Computed values

VSb<sub>2</sub> contact on ZnO (000-1) by r2SCAN with HSE06 band edges (remark: this method failed its lab check) → electron injection barrier -0.24 eV, hole injection barrier 2.74 eV
rhombohedral sodium cerium telluride (NaCeTe<sub>2</sub>) (R-3m, #166) by r2SCAN+rVV10 → net magnetization 0.00 μ_B/atom
cubic Mn (Im-3m, #229) by DFT-r2SCAN → unscreened Drude plasma energy 5.94 eV, energy of the lowest plasmon mode 6.32 eV, α<sub>s</sub> (opaque sample) 47 %, visible light transmittance of a 10 nm film 44 %, average interband ε₂ between 800 and 2500 nm 4.7
CaYIr6B4 (Pmmm) by DFT-r2SCAN → 4d-projected electron count per Y site in the occupied bands 2.1, centre of gravity of the occupied Y 4d states with respect to the Fermi energy -3.11 eV, 5d-projected electron count per Ir site in the occupied bands 7.9, centre of gravity of the occupied Ir 5d states with respect to the Fermi energy -3.85 eV, 2p-projected electron count per B site in the occupied bands 2.6, centre of gravity of the occupied B 2p states with respect to the Fermi energy -5.34 eV
scheelite-type NaGdW<sub>2</sub>O<sub>8</sub> (I-4, #82) by DFT-r2SCAN → stiffness matrix element C<sub>16</sub> 19.6 GPa
tetragonal intermetallic MnFe<sub>3</sub> (P4/mmm, #123) by DFT-r2SCAN → net magnetization 0.00 μ_B/atom
monoclinic platinum tin bismuth selenide (PtSn<sub>2</sub>Bi<sub>2</sub>Se<sub>2</sub>) (C2/m, #12) by r2SCAN+rVV10 → EFG tensor eigenvalue V<sub>zz</sub> for Sn -26.3 ×10²¹ V/m², (V<sub>xx</sub> − V<sub>yy</sub>)/V<sub>zz</sub> at the Sn site 0.33, EFG tensor eigenvalue V<sub>zz</sub> for Bi 58.8 ×10²¹ V/m², (V<sub>xx</sub> − V<sub>yy</sub>)/V<sub>zz</sub> at the Bi site 0.16, magnitude of the Bi quadrupole coupling constant 600 MHz, highest NQR transition frequency for Bi 99.8 MHz
monoclinic Sc<sub>6</sub>SbSe<sub>2</sub>S<sub>3</sub> (C2/m, #12) by DFT-r2SCAN → mean Sc Bader volume 11.3 Å3, mean Sb Bader volume 34.2 Å3, mean Se Bader volume 29.5 Å3, mean S Bader volume 25.5 Å3
tetragonal scandium gallium telluride (Sc<sub>5</sub>GaTe<sub>4</sub>) (I4/m, #87), at 0.5 GPa by PBEsol+SOC → density of electronic states g(E) within roughly 0.2 eV on either side of the Fermi level 0.519 states/eV per atom
InAlBSb3 (Imm2), (010) surface, 6.2 Å film by DFT-PBEsol → work function Φ 4.68 eV
monoclinic Ba<sub>3</sub>Sb<sub>4</sub>Se<sub>9</sub> (P2<sub>1</sub>/c, #14) by r2SCAN+rVV10 → hole effective mass along the a axis 2.0 mₑ, hole effective mass along b 3.8 mₑ, hole effective mass perpendicular to the ab plane 15 mₑ
monoclinic strontium cobalt chromium oxide (Sr<sub>2</sub>CoCrO<sub>6</sub>) (Cm, #8) by r2SCAN+U → elastic shear modulus 80 GPa, elastic modulus 202 GPa
tetragonal Ag<sub>2</sub>BeSiSe<sub>4</sub> (I-4, #82), point defect Ni<sub>Be</sub>, in the growth that favours it most by r2SCAN with HSE06 band edges → formation energy with the Fermi level at midgap 0.27 eV
orthorhombic intermetallic Sc<sub>2</sub>FeNiGa<sub>4</sub> (Amm2, #38) by DFT-r2SCAN → net magnetization 0.27 μ_B/atom
LaCuPb (P63mc), +1.5% biaxial strain in the (10-10) plane, other dimensions held by vdW-DF-cx → density of electronic states g(E) within roughly 0.2 eV on either side of the Fermi level 0.232 states/eV per atom
monoclinic CdSbO<sub>2</sub>Cl (C2/m, #12) by DFT-HSE06 (remark: doubtful: the cell is unstable against strain in DFT) → modulus of rigidity (Hill average) 19.74 GPa, aggregate Young's modulus Y (VRH) 45.08 GPa, Hill-averaged Poisson ratio 0.142, polycrystalline longitudinal sound velocity 2.947 km s⁻¹, transverse acoustic velocity v<sub>T</sub> in polycrystalline form 1.904 km s⁻¹, Debye temperature Θ<sub>D</sub> from the average sound velocity 235.7 K